* Rb₁₇Gd₅O₁₆ in Cm: r2SCAN meta-GGA (remark: the magnetic order is undecided) net magnetic moment 7.00 μB/formula unit
* LaAs₂ in P2₁/c: r2SCAN meta-GGA total spin moment 0.00 μB per formula unit